B$_{2}$BaHfO$_{6}$ in No. 148 by LAK → volume of the unit cell (hexagonal axes, 30 atoms) 394.2 Å³
MoS$_{3}$TeW in No. 6 by PET-OMat-S+D3(BJ) (machine-learned potential) → unit-cell volume (12 atoms) 233.4 Å³
Ga$_{2}$LaSc in No. 123 by mBEEF → unit-cell volume (4 atoms) 89.27 Å³
FeOsSnZr in No. 215 by PET-OMat-S (machine-learned potential) → cell volume V 260.7 Å³, number of formula units Z 4, volume per atom 16.29 Å³
GeHfPd in No. 189 by r2SCAN → volume of the conventional unit cell (Z = 3) 151.7 Å³
K2GeF6 in P-3m1 by MACE-MPA-0 (machine-learned potential) → conventional cell volume 136.8 Å³, number of atoms in the cell 9
aluminium oxide hydroxide in No. 31 by optB86b-vdW → cell volume (8 atoms) 57.20 Å³
AlCuSeTe in No. 24 by HSE06 → unit-cell volume 396.0 Å³, number of formula units Z 4
Li2HfCl6 in R-3 by HSE06+D3 → conventional cell volume (hexagonal axes, 27 atoms) 620.5 Å³
GePd$_{2}$ in No. 194 by PBEsol → volume of the unit cell (6 atoms) 87.70 Å³, volume per atom 14.62 Å³
trigonal Re1 S3 Te1 W1 in P3m1 by PBE+D3(BJ) → unit-cell volume 114.3 Å³, number of formula units Z 1
Mn$_{3}$Ni in No. 223 by PBEsol → volume of the conventional unit cell 82.67 Å³, number of atoms in the cell 8, volume per atom 10.33 Å³